First-principles data

- BiMnSe2I [C2/m]: r2SCAN+rVV10 effective electron mass in the b direction 0.19 m0, effective mass m_n* for electrons 24° away from [101] 0.64 m0, effective mass m_n* for electrons 8° away from [10−1] 1.8 m0
- LiSrLaF6 (lithium strontium lanthanum fluoride) [P3]: r2SCAN c-axis electron effective mass 25 m0